Calculated properties

TiNbC<sub>2</sub> in #166 / PET-OMat-S (machine-learned potential) / unit cell volume (hexagonal axes): 129.9 Å³ / number of formula units Z: 3 / volume per atom: 10.82 Å³
TiMoFe in #74 / PBEsol / unit-cell volume: 169.0 Å³ / number of formula units Z: 4 / volume per atom: 14.08 Å³
LiMgSi in #189 / r²SCAN / cell volume (Z = 3): 150.9 Å³ / volume per atom: 16.77 Å³
CsInSe in #63 / BEEF-vdW / unit cell volume: 481.2 Å³ / number of atoms in the cell: 12
Cs<sub>3</sub>LaCu<sub>2</sub>Te<sub>4</sub> in #12 / r2SCAN+rVV10 / unit-cell volume: 763.8 Å³ / number of atoms in the cell: 20 / volume per atom: 38.19 Å³
KAg<sub>2</sub>SbS<sub>4</sub> in #121 / PBEsol / volume of the unit cell (16 atoms): 395.5 Å³
Ba2TiO4 in P21/c / PBEsol / volume of the conventional unit cell (Z = 4): 485.0 Å³
LaPdCuSn<sub>2</sub> in #129 / PBEsol / volume of the unit cell (Z = 2): 215.5 Å³
YNi4B4 in P42/n / r²SCAN / unit cell volume: 186.7 Å³ / number of atoms in the cell: 18
Ba2Ca4TiO8 in I4/mmm / PBEsol / unit cell volume (30 atoms): 483.2 Å³
BaPrAgSe<sub>2</sub>S in #63 / r2SCAN+rVV10 / volume of the conventional unit cell (Z = 4): 647.5 Å³
trigonal HfAlNbN3 in P3m1, trigonal / PET-OMAD-S (machine-learned potential) / unit cell volume (6 atoms): 61.05 Å³
Pb<sub>5</sub>S<sub>2</sub>Se<sub>3</sub> in #166 / PET-OMat-S (machine-learned potential) / cell volume (hexagonal axes, 30 atoms): 864.3 Å³ / volume per atom: 28.81 Å³
Mg<sub>2</sub>YAg in #44 / SevenNet-0 (machine-learned potential) / unit cell volume (8 atoms): 182.1 Å³
Ge<sub>3</sub>C in #12 / r²SCAN / unit-cell volume: 270.9 Å³ / number of atoms in the cell: 16
PtFe<sub>3</sub> in #123 / PBEsol / unit cell volume: 49.47 Å³ / number of formula units Z: 1 / volume per atom: 12.37 Å³
ytterbium oxide chloride (YbOCl) in #166 / r2SCAN+D3(BJ) / cell volume V (hexagonal axes, Z = 6): 323.6 Å³
Ba<sub>3</sub>U<sub>4</sub>O<sub>12</sub> in #12 / r2SCAN+U / conventional cell volume: 671.5 Å³ / number of formula units Z: 2
CuAsN<sub>2</sub> in #1 / r²SCAN / cell volume: 188.9 Å³ / number of formula units Z: 4
KCoAs in #129 / r2SCAN+rVV10 / unit cell volume (Z = 2): 151.4 Å³
Sb<sub>2</sub>CoFeO<sub>6</sub> in #146 / PBEsol / cell volume V (hexagonal axes, 30 atoms): 342.6 Å³
HfTiO4 in I41/a / PET-OMat-S+D3(BJ) (machine-learned potential) / volume of the unit cell (24 atoms): 254.5 Å³
HgZn<sub>2</sub>Se<sub>3</sub> in #9 / r2SCAN+rVV10 / unit cell volume (24 atoms): 584.9 Å³
La<sub>2</sub>Ni<sub>4</sub>InSi<sub>3</sub> in #115 / PBEsol / unit cell volume (Z = 1): 166.8 Å³ / volume per atom: 16.68 Å³